Q: What does r2SCAN give for orthorhombic perovskite CeBaO3 [Pnma]?
A: The maximum polar-mode LO frequency ωLO is 589 cm^-1.

Q: What does r2SCAN and HSE06 give for Ag2PdF5 [Immm]?
A: The maximum polar-mode LO frequency ωLO is 568 cm^-1.

Q: What does r2SCAN+U and HSE06 give for MnGe2F6 [P21/c]?
A: The maximum polar-mode LO frequency ωLO is 578 cm^-1.

Q: What does r2SCAN and r2SCAN+rVV10 give for BaGe2As2 [P42mc]?
A: The maximum polar-mode LO frequency ωLO is 272 cm^-1.